{"compound": "CaLaGdCu6", "space_group": "P-6m2", "method": "DFT (r2SCAN)", "remark": "another spin order may be lower", "magnetic moment [μB/formula unit]": 7.73}
{"compound": "K2UI4Br2", "space_group": "C2/m", "method": "r2SCAN+U", "total spin moment [μB per formula unit]": 0.00}